DFT results

Formula  Theory  Remark  Relaxed-ion inverse interface capacitance [m²/F]  ΔEOT in the static (relaxed-ion) limit [angstrom]
YOF(0001) [R-3m]/NiSi2(111) [Fm-3m] junction  r2SCAN+rVV10  an idealized interface; this method failed its lab check  1.2  0.4
Si2N2O(110) [Cmc21]/HfN(100) [Fm-3m] junction  r2SCAN+rVV10  an idealized interface; this method failed its lab check  -1.4  -0.5